intermetallic CrCoCuCd in No. 129 / DFT-PBEsol / volume of the unit cell 106.5 Å³ / number of formula units Z 2 / volume per atom 13.31 Å³